Computed values

brownmillerite-type Sr2MnAlO5 | r2SCAN+U shifted to the HSE06 gap | long-wavelength index of refraction: 1.90 | optical dielectric constant: 3.61 | n(589 nm): 1.96 | Δn (long-wavelength limit): 0.168 | optical birefringence at 589 nm: 0.215 | ν_d: 19
LaCeCu2O2Te2 (space group P4mm, no. 99) | r2SCAN shifted to the HSE06 gap | long-wavelength index of refraction: 2.64 | optical dielectric constant: 6.96 | n(589 nm): 2.85 | Δn (long-wavelength limit): 0.046 | optical birefringence at 589 nm: 0.064 | photon energy at which the direct absorption coefficient reaches 1 μm⁻¹: 2.17 eV
Ba2BiO4 (space group C2) | r2SCAN shifted to the HSE06 gap | long-wavelength index of refraction: 2.52 | optical dielectric constant: 6.34 | Δn (long-wavelength limit): 0.529 | optical birefringence at 589 nm: 1.445 | photon energy at which the direct absorption coefficient reaches 1 μm⁻¹: 1.38 eV | calculated absorption onset energy minus bandgap: 0.70 eV
Na6Be2O5 (space group P42/mnm, no. 136) | r2SCAN shifted to the HSE06 gap | long-wavelength index of refraction: 1.57 | optical dielectric constant: 2.47 | n(589 nm): 1.60 | Δn (long-wavelength limit): 0.015 | optical birefringence at 589 nm: 0.017 | ν_d: 29